First-principles data

Crystal	Space group	Functional	⟨v_F²⟩^(1/2) [×10⁶ m/s]	ω_log [meV]	Allen–Dynes root-mean-square phonon frequency ω_2 [meV]	EPC constant λ × second moment of the phonon energy ⟨ω²⟩ [meV²]	Median phonon energy weighted by α²F(ω)/ω [meV]	Energy of the highest-frequency phonon mode [meV]
ScY6Se8	Fm-3m	r²SCAN	0.66	14	16	100	13	27